Calculations on Mn2Mo3Pt2Ni3 (P4/mmm) (-2% biaxial strain in the (110) plane) with r2SCAN (remark: doubtful) yield a net magnetization of 0.9 μB per atom.